Calculated properties

r2SCAN meta-GGA run on Zr₆OsSb₂ in P6̄2m, #189 finished: lowest principal value of ρ_e-ph at room temperature from the r2SCAN functional = 74.09 micro-ohm cm, resistivity anisotropy ρ_max/ρ_min (r2SCAN) = 4.23, Ziman resistivity ρ_e-ph at T = 77 K (r²SCAN) = 32.15 micro-ohm cm, temperature coefficient of the phonon-limited resistivity at room temperature in r2SCAN = 0.344 % per K, Drude mean free time of electrons at room temperature from the r2SCAN functional = 3.4 fs, r2SCAN plasma frequency = 3.07 eV
r2SCAN meta-GGA run on ScIr₃B in Pm3̄m, #221 finished: lowest principal value of ρ_e-ph at room temperature from the r2SCAN functional = 28.22 micro-ohm cm, resistivity anisotropy ρ_max/ρ_min (r2SCAN) = 1, Ziman resistivity ρ_e-ph at T = 77 K (r²SCAN) = 5.47 micro-ohm cm, temperature coefficient of the phonon-limited resistivity at room temperature in r2SCAN = 0.35 % per K, Drude transport lifetime τ_tr at room temperature = 10.4 fs, r2SCAN plasma frequency = 4.08 eV
r2SCAN meta-GGA run on CaNiIn₄ in Cmcm, #63 finished: lowest principal value of ρ_e-ph at room temperature from the r2SCAN functional = 9.79 micro-ohm cm, resistivity anisotropy ρ_max/ρ_min (r2SCAN) = 2.2, phonon-limited electrical resistivity at 77 K from the Ziman formula = 2.84 micro-ohm cm, temperature coefficient of the phonon-limited resistivity at room temperature in r2SCAN = 0.347 % per K, Drude mean free time of electrons at room temperature from the r2SCAN functional = 13.3 fs, r2SCAN plasma frequency = 5.10 eV
r2SCAN meta-GGA run on ZrZnGa2 in P4/mmm finished: lowest principal value of ρ_e-ph at room temperature from the r2SCAN functional = 7.26 micro-ohm cm, resistivity anisotropy ρ_max/ρ_min (r2SCAN) = 1.1, Ziman resistivity ρ_e-ph at T = 77 K (r²SCAN) = 1.12 micro-ohm cm, temperature coefficient of the phonon-limited resistivity at room temperature in r2SCAN = 0.365 % per K, Drude mean free time of electrons at room temperature from the r2SCAN functional = 17.3 fs, r2SCAN plasma frequency = 6.06 eV
r2SCAN meta-GGA run on ScMgB in P3̄m1, #164 finished: lowest principal value of ρ_e-ph at room temperature from the r2SCAN functional = 15.29 micro-ohm cm
r2SCAN meta-GGA run on RbOs₂P₂ in I4/mmm, #139 finished: lowest principal value of ρ_e-ph at room temperature from the r2SCAN functional = 13.87 micro-ohm cm, resistivity anisotropy ρ_max/ρ_min (r2SCAN) = 6.61, Ziman resistivity ρ_e-ph at T = 77 K (r²SCAN) = 2.59 micro-ohm cm, temperature coefficient of the phonon-limited resistivity at room temperature in r2SCAN = 0.391 % per K, Drude transport lifetime τ_tr at room temperature = 18.2 fs, r2SCAN plasma frequency = 3.73 eV
r2SCAN meta-GGA run on BaNiSn₃ in I4mm, #107 finished: lowest principal value of ρ_e-ph at room temperature from the r2SCAN functional = 18.50 micro-ohm cm, resistivity anisotropy ρ_max/ρ_min (r2SCAN) = 1.44, Ziman resistivity ρ_e-ph at T = 77 K (r²SCAN) = 4.00 micro-ohm cm, temperature coefficient of the phonon-limited resistivity at room temperature in r2SCAN = 0.348 % per K, Drude mean free time of electrons at room temperature from the r2SCAN functional = 13.5 fs, r2SCAN plasma frequency = 4.19 eV
r2SCAN meta-GGA run on LaNi2Si2 in I4/mmm finished: lowest principal value of ρ_e-ph at room temperature from the r2SCAN functional = 19.12 micro-ohm cm
r2SCAN meta-GGA run on YAl₂Ge₂ in P3̄m1, #164 finished: lowest principal value of ρ_e-ph at room temperature from the r2SCAN functional = 12.92 micro-ohm cm
r2SCAN meta-GGA run on HoHg in Pm-3m finished: lowest principal value of ρ_e-ph at room temperature from the r2SCAN functional = 33.13 micro-ohm cm, resistivity anisotropy ρ_max/ρ_min (r2SCAN) = 1, phonon-limited electrical resistivity at 77 K from the Ziman formula = 7.58 micro-ohm cm, temperature coefficient of the phonon-limited resistivity at room temperature in r2SCAN = 0.339 % per K, Drude mean free time of electrons at room temperature from the r2SCAN functional = 6.1 fs, r2SCAN plasma frequency = 4.94 eV
r2SCAN meta-GGA run on ThZn4 in I4/mmm finished: lowest principal value of ρ_e-ph at room temperature from the r2SCAN functional = 18.92 micro-ohm cm, resistivity anisotropy ρ_max/ρ_min (r2SCAN) = 1.17, Ziman resistivity ρ_e-ph at T = 77 K (r²SCAN) = 4.06 micro-ohm cm, temperature coefficient of the phonon-limited resistivity at room temperature in r2SCAN = 0.35 % per K, Drude transport lifetime τ_tr at room temperature = 9.1 fs, r2SCAN plasma frequency = 5.19 eV
r2SCAN meta-GGA run on L21 ScNi₂Al finished: lowest principal value of ρ_e-ph at room temperature from the r2SCAN functional = 13.44 micro-ohm cm, resistivity anisotropy ρ_max/ρ_min (r2SCAN) = 1, Ziman resistivity ρ_e-ph at T = 77 K (r²SCAN) = 2.31 micro-ohm cm, temperature coefficient of the phonon-limited resistivity at room temperature in r2SCAN = 0.36 % per K, Drude transport lifetime τ_tr at room temperature = 12.4 fs, r2SCAN plasma frequency = 5.41 eV
r2SCAN meta-GGA run on LiHg₃ in P6₃/mmc, #194 finished: lowest principal value of ρ_e-ph at room temperature from the r2SCAN functional = 24.29 micro-ohm cm, resistivity anisotropy ρ_max/ρ_min (r2SCAN) = 1.36, Ziman resistivity ρ_e-ph at T = 77 K (r²SCAN) = 7.07 micro-ohm cm, temperature coefficient of the phonon-limited resistivity at room temperature in r2SCAN = 0.34 % per K, Drude transport lifetime τ_tr at room temperature = 3.8 fs, r2SCAN plasma frequency = 6.58 eV
r2SCAN meta-GGA run on RbY₃S₄ in R3̄m, #166 finished: lowest principal value of ρ_e-ph at room temperature from the r2SCAN functional = 56.28 micro-ohm cm, resistivity anisotropy ρ_max/ρ_min (r2SCAN) = 9.02, Ziman resistivity ρ_e-ph at T = 77 K (r²SCAN) = 14.35 micro-ohm cm, temperature coefficient of the phonon-limited resistivity at room temperature in r2SCAN = 0.36 % per K, Drude transport lifetime τ_tr at room temperature = 5.4 fs, r2SCAN plasma frequency = 3.36 eV
r2SCAN meta-GGA run on LaNiAsH2 in P-6m2 finished: lowest principal value of ρ_e-ph at room temperature from the r2SCAN functional = 32.75 micro-ohm cm, resistivity anisotropy ρ_max/ρ_min (r2SCAN) = 1.27, Ziman resistivity ρ_e-ph at T = 77 K (r²SCAN) = 6.89 micro-ohm cm, relative temperature coefficient of the electron-phonon resistivity, d(ln ρ)/dT, at room temperature = 0.39 % per K, Drude mean free time of electrons at room temperature from the r2SCAN functional = 22.7 fs, r2SCAN plasma frequency = 2.38 eV
r2SCAN meta-GGA run on half-Heusler MgPtSb in F-43m finished: lowest principal value of ρ_e-ph at room temperature from the r2SCAN functional = 11.71 micro-ohm cm, resistivity anisotropy ρ_max/ρ_min (r2SCAN) = 1, Ziman resistivity ρ_e-ph at T = 77 K (r²SCAN) = 2.15 micro-ohm cm, temperature coefficient of the phonon-limited resistivity at room temperature in r2SCAN = 0.35 % per K, Drude mean free time of electrons at room temperature from the r2SCAN functional = 10.6 fs, r2SCAN plasma frequency = 6.28 eV